Sc5Si2Te2 in Cmce | r2SCAN | percentage of the positive CTE contribution offset by negative-Grüneisen modes at 300 K (r2SCAN) 0.00 % | direction-averaged CLTE at 300 K (full QHA with r2SCAN) 13.7 ×10⁻⁶ K⁻¹ | r2SCAN mismatch in average coefficient of linear thermal expansion at 300 K against a target of 21 × 10⁻⁶/K 8.2 ×10⁻⁶ K⁻¹
LiEuSn in P-6m2 | r2SCAN | percentage of the positive CTE contribution offset by negative-Grüneisen modes at 300 K (r2SCAN) 1 % | direction-averaged CLTE at 300 K (full QHA with r2SCAN) 18.8 ×10⁻⁶ K⁻¹ | Young's modulus × (r2SCAN average linear CTE at 300 K)² 20.3 J/(m³ K²)
Y2HfO5 in Cmcm | r2SCAN | percentage of the positive CTE contribution offset by negative-Grüneisen modes at 300 K (r2SCAN) 11 % | direction-averaged CLTE at 300 K (full QHA with r2SCAN) 4.3 ×10⁻⁶ K⁻¹